{"formula": "Rb3U2Ge2O11", "sg": "P21/c, no. 14", "xc": "r²SCAN+U", "number of 4s electrons per germanium atom in filled states": 0.6, "band center ε_4s − E_VBM of occupied Ge states [eV]": -7.92, "number of 4p electrons per germanium atom in filled states": 1.0, "band center ε_4p − E_VBM of occupied Ge states [eV]": -4.87, "number of 2p electrons per oxygen atom in filled states": 4.8, "band center ε_2p − E_VBM of occupied O states [eV]": -3.08}